Crystal & Space group & System & Method & Cleaving energy [J/m²] \\
\hline
α-OSn & P4/nmm & 2D sheet, layer number N = 1 & PBE+D3(BJ) & 0.55 \\
CdI2-type I$_2$Mg & P$\bar{3}$m1 & 2D sheet, layer count 3 & PBE+D3(BJ) & 0.22 \\
BiClNb & P3m1 & 2D sheet, layer count 3 & DFT (LDA) & 0.13 \\
SSb$_2$SeTe & R3m & 2D sheet, layer number N = 1 & PBE+D3(BJ) & 0.41 \\
HfO2 & P-3m1 & sheet, 3 layers & PBE+D3(BJ) & 0.36 \\
BN & P$\bar{6}$m2 & 2D sheet, layer number N = 1 & DFT (LDA) & 0.16 \\
GaInSSe & R3m & 2D sheet, layer count 4 & PET-OMAD-S+D3(BJ) (machine-learned potential) & 0.50 \\
PSb & Aem2 & 2D sheet, layer count 3 & PBE+D3(BJ) & 0.78 \\